Computed values

SevenNet-0 (machine-learned potential) predicts that WMoGeSi3 [Amm2] has a unit-cell volume of 169.3 Å³ and a number of formula units Z of 2.